1. Ru2Sb3As [Pm]: r2SCAN hull distance 37 meV atom⁻¹, cohesive energy E_c 4.14 eV per atom, D_calc 8.73 g/cc, SOC-corrected formation energy -0.288 eV per atom
2. C7H13FeNO9 [P-1]: r2SCAN+U+rVV10 hull distance 100 meV atom⁻¹, D_calc 1.95 g/cc
3. BiNbO4 (bismuth niobium oxide) [Cmc21]: r2SCAN hull distance 25 meV atom⁻¹, cohesive energy E_c 5.63 eV per atom, D_calc 7.28 g/cc, SOC-corrected formation energy -2.197 eV per atom; vs lab value: BiNbO4 (phase not stated): density = 7.297 g/cm³ (from XRD lattice parameters)
4. CsNpBS4 [P21/m]: r2SCAN hull distance 26 meV atom⁻¹, cohesive energy E_c 4.67 eV per atom, D_calc 4.92 g/cc, SOC-corrected formation energy -1.375 eV per atom
5. MgP2 (magnesium phosphide) [P43212]: r2SCAN hull distance 60 meV atom⁻¹, cohesive energy E_c 3.31 eV per atom, D_calc 2.07 g/cc
6. ZnMoO4 (zinc molybdenum oxide) [C2/c]: r2SCAN+rVV10 hull distance 49 meV atom⁻¹, cohesive energy E_c 5.16 eV per atom, D_calc 5.34 g/cc; vs lab value: ZnMoO4 (P-1): density = 4.34 g/cm³
7. W2MoTe2Se2S2 [P3m1]: r2SCAN+rVV10 hull distance 97 meV atom⁻¹, cohesive energy E_c 4.89 eV per atom, D_calc 7.93 g/cc, SOC-corrected formation energy -0.496 eV per atom
8. Rb4Sr2TiAs4 (rubidium strontium titanium arsenide) [Cc]: r2SCAN+rVV10 hull distance 0.0 meV atom⁻¹, cohesive energy E_c 3.14 eV per atom, D_calc 3.88 g/cc
9. CaFe2NpO6 (calcium iron neptunium oxide) [P1]: r2SCAN+U hull distance 118 meV atom⁻¹, D_calc 6.32 g/cc, SOC-corrected formation energy -2.580 eV per atom
10. Ag2ZnC2O6 [R-3]: r2SCAN hull distance 35 meV atom⁻¹, cohesive energy E_c 4.73 eV per atom, D_calc 5.46 g/cc
11. CrPS4 [C2/m]: r2SCAN+rVV10 hull distance 0.0 meV atom⁻¹, cohesive energy E_c 3.89 eV per atom, D_calc 2.89 g/cc; vs lab value: CrPS4 (C2): density = 2.88 g/cm³ (directly measured density)
12. Co2O3F [Cmce]: r2SCAN+U hull distance 179 meV atom⁻¹, D_calc 5.24 g/cc